DFT results

Crystal  Symmetry  Case  Functional  Remark  Result
zinc-blende GaAs  -  copper incorporated on the gallium sublattice complexed with silicon incorporated on the arsenic sublattice  HSE06 hybrid DFT  Cu_Ga–Si_As can rearrange into a lower defect  pair binding energy for Fermi level at the valence band maximum (positive if bound) 0.44 eV; pair binding energy for Fermi level in the middle of the gap (positive if bound) -0.25 eV; pair binding energy for Fermi level at the conduction band minimum (positive if bound) -0.95 eV; pair binding energy for neutral defects (positive if bound) 0.44 eV
magnesium aluminum oxide MgAl6O10  Cm  -  r2SCAN meta-GGA  -  wavenumber of the most intense Raman band 363 cm^-1; % of total integrated Raman intensity in the dominant peak 5; scattering efficiency of the most intense Raman band 1.5 ×10⁻⁹ per cm per sr; combined scattering efficiency of all Raman-active modes 29 ×10⁻⁹ per cm per sr; average high-frequency dielectric constant ε∞ 2.95
crystalline Ti3AlN4 on amorphous ZrO2  -  -  r²SCAN with HSE06 band edges  a learned potential made the glass; doubtful  p-SBH 4.301 eV
Dy-Tl compound DyTl  Pm-3m  -  r2SCAN meta-GGA  -  Fermi-level density of states 0.69 per eV per atom
La-Ni-Pd-Sn compound La3NiPd2Sn3  P-62m  -  r2SCAN meta-GGA  -  a-axis resistivity at 300 K 60 μΩ-cm; electrical resistivity along the c axis at 300 K 26 μΩ-cm
manganese indium carbide Mn3InC  Pm-3m  -  LDA (VWN)  -  magnetization M 1.33 μB/atom
Fe-Ga-Al compound Fe6GaAl  P4/mmm  lead incorporated on the aluminum sublattice, 1 of 4 replaced  r²SCAN-L  -  density of electronic states g(E) within roughly 0.4 eV on either side of the Fermi level 0.504 states/eV per atom; DOS spin polarization near EF -45.51 %; total spin moment ms of the cell 56.02 μB; highest spin magnetic moment among all atomic sites 2.436 μB
PdAl4Si  R-3m  (11-20) surface, 6.3 Å film  mTASK  -  E_vac − EF 4.27 eV
hafnium zirconium silicide HfZrSi2  Pmc2_1  -  r2SCAN meta-GGA  -  mean Hf Bader volume 15.0 Å3; mean Zr Bader volume 14.6 Å3; mean Si Bader volume 19.8 Å3
La3AgO6  P2/m  Eu on La's site, site 2n at 0.39 0.5 0.23, in equilibrium with the phases into which the crystal would decompose  r²SCAN with HSE06 band edges  further charges may be stable  defect formation energy with EF halfway between the VBM and CBM 0.18 eV
monoclinic GaTe  C2/m  at 300 K  r²SCAN+rVV10  -  median MFP of heat-carrying phonons 66 nm; median velocity of the phonons responsible for heat conduction 1.6 km s⁻¹; median lifetime of the phonons responsible for heat conduction 39 ps
19.8Ta2O5-33.5TiO2-46.7TeO2 glass (mol%)  -  -  r2SCAN meta-GGA  a learned potential made the glass  dielectric constant κ (static) 22.509
MgCl2(0001) (P-3m1) deposited on AlP(110) (F-43m)  -  -  r²SCAN+rVV10  -  work of interfacial separation 0.155 J m-2; minimum atom–atom distance between film and substrate 3.44 Å; interfacial dipole energy -0.0817 eV
Cu2BrI  P4_2cm  -  r²SCAN+D3(BJ)  without LO-TO splitting  ω_max(Γ) 305 cm^-1
Y2Sc2Si2O  I4/mmm  -  r2SCAN meta-GGA  -  Y-4d N(EF) per eV per Y atom 0.50; Sc-3d N(EF) per eV per Sc atom 0.56; Si-3p N(EF) per eV per Si atom 0.15; O-2p N(EF) per eV per O atom 0.033
yttrium cobalt platinum germanide Y2CoPt3Ge4  P-4m2  -  r2SCAN meta-GGA  -  magnetization M 0.00 μB/atom
barium iridium fluoride BaIrF6  R-3m  -  r2SCAN meta-GGA  -  volumetric mass density 6.25 g/cc
GaBrCl  C2/m  -  r²SCAN+rVV10  -  bulk elastic modulus 15 GPa
Ba4Cr2WMoO12  R-3m  -  r²SCAN+U  -  formation enthalpy -2.75 eV atom⁻¹
CsGdMnTe3  Cmcm  -  r²SCAN+rVV10  -  energy separation to the next valence band of the same spin 0.00 eV
yttrium protactinium oxide Y5Pa2O12  C2/m  -  r2SCAN meta-GGA  -  magnitude of the Pa spin magnetic moment with spin-orbit coupling 0.30 μB; total spin moment (SOC included) 0.98 μB per formula unit
B19 VPt  -  +3% [001] uniaxial strain  DFT (PBEsol)  -  minimum optical phonon frequency ω_min at the Γ point (imaginary modes negative) 92.95 cm^-1
Zr-Cd-Ag compound Zr4CdAg  P4/mmm  -  r2SCAN meta-GGA  -  V/N 21.9 Å³/atom
Mn-Ni-Pt compound MnNi2Pt8  C2/m  -  r2SCAN meta-GGA  -  volumetric mass density 18 g/cc